First-principles data

hexagonal lanthanum gold germanide (LaAuGe) in P6_3mc, #186 / GGA-PBEsol / ΔHf: -0.9 eV atom⁻¹
rhombohedral bismuth triselenide in R-3m, #166, two-dimensional (2D) nanosheet, 3-layer slab / PBE+D3(BJ) / cleavage energy Ecl: 0.4 J/m2
cubic Ga4Sb3P in P-43m, #215 / r²SCAN / Hill-averaged Poisson ratio: 0.236 / empirically predicted hardness HV: 5.932 GPa / vL (polycrystal): 4.631 km s⁻¹ / aggregate shear-wave velocity VS: 2.723 km s⁻¹ / θD from the mean sound velocity: 301.6 K
CsAlCr2Se4 in F222 / GGA-PBE / largest atomic magnetic moment: 2.99 Bohr magnetons / net magnetization: 0.00 T / min(E_non-FM) − EFM: -371 meV per magnetic atom
tetragonal Ca6AlSbO2 in P4/mmm, #123 / r²SCAN / ΔHf: -1.7 eV atom⁻¹
LaScSiH in I4/mmm / r²SCAN / electrical resistivity due to phonon scattering at 300 K along the least resistive direction: 31.59 μΩ-cm / resistivity anisotropy ρ_max/ρ_min: 2.21 / electrical resistivity due to phonon scattering at 77 K, calculated with Ziman's formula and the r2SCAN functional: 6.51 μΩ-cm / phonon-limited (1/ρ)(dρ/dT) at T = 300 K from r2SCAN: 0.39 % per K / Drude relaxation time at 300 K (r2SCAN): 20.1 fs / ħω_p (r²SCAN): 2.21 eV
tetragonal ScZrCd intermetallic in I4mm, #107 / r²SCAN / total magnetic moment per atom: 0.0 μB per atom
rhombohedral zinc tin sulfide (ZnSnS3) in R3m, #160 / r2SCAN+rVV10 / total magnetic moment per atom: 0.0 μB per atom